First-principles data

Calculations on triclinic NbW7O24 (space group P1) with r2SCAN meta-GGA (remark: the magnetic order is undecided) yield a total spin moment per formula unit of 1.0 μB.